Computed values

Crystal; Symmetry; Functional; Shear modulus [GPa]; Modulus of elasticity [GPa]; Poisson ratio; Theoretical density [g/cm^3]; Bulk modulus B [GPa]; Universal anisotropy index A^U
half-Heusler ZrFeTe; -; r2SCAN; 81.8; 207; 0.27; 8.21; 148; 0.40
tetragonal Ga4V2Ca; #139; r2SCAN; 69.5; 166; 0.20; 5.94; 90.5; 0.14